At the DFT (r2SCAN) level, GaPOSe3 in P1 shows a bulk over shear modulus of 1.43, a longitudinal sound speed of 3.41 km/s, a transverse sound speed of 2.05 km/s, a mean sound speed of 2.27 km/s, a Debye temperature of 233 K and a minimum lattice thermal conductivity of 0.50 W/(m K).
According to BEEF-vdW, Ni on the Co site in CoTaGe in F-43m (substituted fraction x = 1/8) has a substitution energy of 0.8 eV.